Simulation summary

1. tetragonal calcium disulfide (I4/mcm, no. 140): DFT-r2SCAN electron mass (in the ab plane) 0.45 m_e, electron mass (along c) 2.4 m_e